DFT results

* alpha-CoI2 in P-3m1: r²SCAN+U+rVV10 shifted to the HSE06 gap calculated onset above band gap 0.23 eV, onset of direct absorption at 10 per μm 3.33 eV, direct absorption at 589 nm 0.00 per μm, efficiency of an ideal solar cell 0.5 μm thick by direct absorption 5.7 %
* Ba₂HfIrO₆ in Cmmm, orthorhombic: r²SCAN calculated least direct gap 0.24 eV
* ordered Sc₂Se₀.₅S₂.₅ in C2/m, monoclinic, N dopant on a Se site, growth conditions giving the lowest defect formation energy: r²SCAN with HSE06 band edges (remark: further charges may be stable) formation energy with Fermi level at valence band top (charge +1) 3.48 eV, formation energy with Fermi level at valence band top (charge 0) 2.51 eV, formation energy with Fermi level at valence band top (charge -1) 2.62 eV
* Y3Rh2Ge3 in Cmcm: r²SCAN electrons per atom (filled shells, Y 4d) 2.0, band centre from the Fermi level (filled shells, Y 4d) -2.38 eV, electrons per atom (filled shells, Rh 4d) 8.4, band centre from the Fermi level (filled shells, Rh 4d) -2.57 eV, electrons per atom (filled shells, Ge 4s) 1.3, band centre from the Fermi level (filled shells, Ge 4s) -8.88 eV
* Fm-3m TiN(100) on P-4m2 HgCdTe2(001) [zincblende (100)]: r²SCAN+rVV10 (remark: this method failed a lab check: work of separation) work of separation 0.69 J/m²
* SrCaAuP in F4̄3m, cubic: r²SCAN shear modulus 26.9 GPa, Young's modulus 69.1 GPa, Poisson ratio 0.28, density 6.00 g/cm³, hydrostatic bulk modulus 53.5 GPa, universal anisotropy index 1.6
* magnesium iodide (0001) (P3̄m1) on a germanium(111) (Fd3̄m) substrate: r²SCAN+rVV10 work of separation 0.404 J/m², shortest distance across 3.78 Å, interface dipole -0.437 eV
* K₃Pb₂Cl₈ in P1̄, triclinic: r²SCAN+rVV10 electron density of states mass 5.5 m_e, effective density of conduction states at 300 K 3.2e+20 per cm³, distance to the next conduction band of its spin 3.42 eV, hole mass 11 m_e, hole density of states mass 6.6 m_e, effective density of valence states at 300 K 4.2e+20 per cm³
* Ca2ZrTiGe2O10 in P-1, (10-1) surface, ending in Ca over O, from the bulk band edges: r²SCAN surface ionization energy 6.56 eV
* Cu₂Ga₂Se₃S in C2, monoclinic, Ni dopant on a Cu site: r²SCAN with HSE06 band edges unpaired electrons (charge +1) 2, unpaired electrons (charge 0) 1, unpaired electrons (charge -1) 0.00
* MnWO4 in P2/c: B3LYP isotropic shear modulus 44.8 GPa, isotropic Young's modulus 120 GPa, isotropic Poisson's ratio 0.340, elastic constant C11 197 GPa, elastic constant C12 79.1 GPa, elastic constant C13 100 GPa
* Rb2Ga2O(PO4)2 in P-1: r²SCAN energy above hull 10 meV/atom, cohesive energy 4.98 eV/atom, density 3.65 g/cm³
* WAl₅ in P6₃22, hexagonal, electrons in the conduction band: r²SCAN + SOC (remark: The undoped crystal's own electrons and holes change the coefficient by 10 μV/K or more up to 10²¹ per cm³ at 300 K, up to 10²¹ at 600 K and up to 10²¹ at 900 K, and the second set's often at heavier doping and lower temperature too. Those values hang on the overlap, and on giving electrons and holes the same relaxation time. HSE06 gives these bands no gap) highest power factor over relaxation time (600 K) 0.28 ×10¹⁰ W/(m K² s), highest power factor over relaxation time (900 K) 0.74 ×10¹⁰ W/(m K² s)
* Tl₂LaAcSe₄ in P2/m, monoclinic: r²SCAN+rVV10 energy above hull 18 meV/atom, cohesive energy 4.59 eV/atom, density 6.91 g/cm³, formation energy with spin-orbit coupling -1.600 eV/atom
* V₆BP₂ in P6̄2m, hexagonal: r²SCAN nearest neighbours (V–B) 2.19 Å, nearest neighbours (V–P) 2.42 Å
* Pb2YSbO6 in C2/c: r²SCAN quadrupole coupling size (Sb) 45.6 MHz, highest NQR line (Sb) 13.5 MHz
* LaCrTeO6 in P-31c, (10-10) surface: r²SCAN surface energy 1.29 J/m²
* protoenstatite (MgSiO₃): r²SCAN shifted to the HSE06 gap refractive index at 589 nm (along a) 1.63, refractive index at 589 nm (along b) 1.62, refractive index at 589 nm (along c) 1.61; vs experimental value: MgSiO3 (phase not stated): refractive index 1.65 (at 589 nm)
* Pr₂Mn₂O₃Se₂ in I4/mmm, tetragonal: r²SCAN elastic constant (C11) 182 GPa, elastic constant (C12) 75.1 GPa, elastic constant (C13) 51.5 GPa, elastic constant (C33) 94.1 GPa, elastic constant (C44) 37.4 GPa, elastic constant (C66) 63.2 GPa
* Na3Sr3GaAs4 in P63mc: r²SCAN+rVV10 (remark: without LO-TO splitting) highest zone-center phonon 233 cm⁻¹
* TiRhPt₃ in C2/m, monoclinic: r²SCAN plasma frequency 3.10 eV, rms Fermi velocity 2.48 ×10⁵ m/s, resistivity times mean free path 14.9 ×10⁻¹⁶ Ω m², lowest plasma frequency 2.84 eV, highest plasma frequency 3.25 eV, resistivity times mean free path along best axis 13.5 ×10⁻¹⁶ Ω m²
* Co₂O₃ in R3̄c, rhombohedral: r²SCAN+U electron mass (in the ab plane) 2.9 m_e, electron mass (along c) 1.8 m_e
* Cu₆WSiS₈ in P6₃mc, hexagonal: r²SCAN electron mass (in the ab plane) 6.4 m_e, electron mass (along c) 7.6 m_e
* C2H18N8O8P2 in P-1, electrons: r²SCAN + SOC Seebeck coefficient at 300 K (doping 1e+18 per cm³) -476 μV/K, Seebeck coefficient at 300 K (doping 1e+19 per cm³) -282 μV/K, Seebeck coefficient at 300 K (doping 1e+20 per cm³) -119 μV/K, Seebeck coefficient at 300 K (doping 1e+21 per cm³) -55 μV/K